{"compound": "YRhAu2", "space_group": "I4/mmm, No. 139", "method": "r²SCAN", "energy above the convex hull [meV/atom]": 20, "E_coh [eV/atom]": 4.79, "Fermi-level density of states [per eV per atom]": 0.28, "Sommerfeld parameter γ from the bare DOS at E_F [mJ/(mol K²)]": 2.68, "density [g cm⁻³]": 13.39, "DFT+SOC formation energy [eV/atom]": -0.700}
{"compound": "Ba8MgGa2", "space_group": "Imm2, No. 44", "method": "r²SCAN", "energy above the convex hull [meV/atom]": 38, "E_coh [eV/atom]": 2.31, "Fermi-level density of states [per eV per atom]": 0.68, "Sommerfeld parameter γ from the bare DOS at E_F [mJ/(mol K²)]": 17.6, "density [g cm⁻³]": 4.17}
{"compound": "Sc3Zr13", "space_group": "Amm2, No. 38", "method": "r²SCAN", "energy above the convex hull [meV/atom]": 85, "E_coh [eV/atom]": 5.31, "Fermi-level density of states [per eV per atom]": 1.50, "Sommerfeld parameter γ from the bare DOS at E_F [mJ/(mol K²)]": 56.8, "density [g cm⁻³]": 5.84}
{"compound": "ScRhSn", "space_group": "P-62m, No. 189", "method": "r²SCAN", "energy above the convex hull [meV/atom]": 0.0, "E_coh [eV/atom]": 5.15, "Fermi-level density of states [per eV per atom]": 0.52, "Sommerfeld parameter γ from the bare DOS at E_F [mJ/(mol K²)]": 3.72, "density [g cm⁻³]": 7.91, "DFT+SOC formation energy [eV/atom]": -0.902}
{"compound": "Ba2RhAuZn6", "space_group": "Fm-3m", "method": "r²SCAN", "energy above the convex hull [meV/atom]": 80, "E_coh [eV/atom]": 2.52, "Fermi-level density of states [per eV per atom]": 0.40, "Sommerfeld parameter γ from the bare DOS at E_F [mJ/(mol K²)]": 9.4, "density [g cm⁻³]": 6.79, "DFT+SOC formation energy [eV/atom]": -0.353}
{"compound": "Sc2Rh2Ga3Ge", "space_group": "Cm, No. 8", "method": "r²SCAN", "energy above the convex hull [meV/atom]": 40, "E_coh [eV/atom]": 4.74, "Fermi-level density of states [per eV per atom]": 0.48, "Sommerfeld parameter γ from the bare DOS at E_F [mJ/(mol K²)]": 8.96, "density [g cm⁻³]": 7.29}
{"compound": "ZrNiIn2", "space_group": "Cmcm", "method": "r²SCAN", "energy above the convex hull [meV/atom]": 84, "E_coh [eV/atom]": 4.12, "Fermi-level density of states [per eV per atom]": 0.43, "Sommerfeld parameter γ from the bare DOS at E_F [mJ/(mol K²)]": 4.08, "density [g cm⁻³]": 8.40}
{"compound": "MnCoAl5", "space_group": "P4/mmm, No. 123", "method": "r²SCAN", "energy above the convex hull [meV/atom]": 47, "E_coh [eV/atom]": 3.98, "Fermi-level density of states [per eV per atom]": 0.28, "Sommerfeld parameter γ from the bare DOS at E_F [mJ/(mol K²)]": 4.69, "density [g cm⁻³]": 4.01}
{"compound": "TaNb2B2", "space_group": "P4/mbm, No. 127", "method": "r²SCAN", "energy above the convex hull [meV/atom]": 0.0, "E_coh [eV/atom]": 7.37, "Fermi-level density of states [per eV per atom]": 0.26, "Sommerfeld parameter γ from the bare DOS at E_F [mJ/(mol K²)]": 3.05, "density [g cm⁻³]": 10.18, "DFT+SOC formation energy [eV/atom]": -0.727}
{"compound": "Zr2CuZn3", "space_group": "P63/mmc, No. 194", "method": "r²SCAN", "energy above the convex hull [meV/atom]": 21, "E_coh [eV/atom]": 3.59, "Fermi-level density of states [per eV per atom]": 0.45, "Sommerfeld parameter γ from the bare DOS at E_F [mJ/(mol K²)]": 6.42, "density [g cm⁻³]": 7.56}
{"compound": "PtRhSe4", "space_group": "P2/m, No. 10", "method": "r2SCAN+rVV10", "energy above the convex hull [meV/atom]": 18, "E_coh [eV/atom]": 4.26, "Fermi-level density of states [per eV per atom]": 0.25, "Sommerfeld parameter γ from the bare DOS at E_F [mJ/(mol K²)]": 3.54, "density [g cm⁻³]": 8.54, "DFT+SOC formation energy [eV/atom]": -0.463}
{"compound": "La4Si7", "space_group": "C2/m", "method": "r²SCAN", "energy above the convex hull [meV/atom]": 21, "E_coh [eV/atom]": 5.12, "Fermi-level density of states [per eV per atom]": 0.46, "Sommerfeld parameter γ from the bare DOS at E_F [mJ/(mol K²)]": 12.0, "density [g cm⁻³]": 4.87}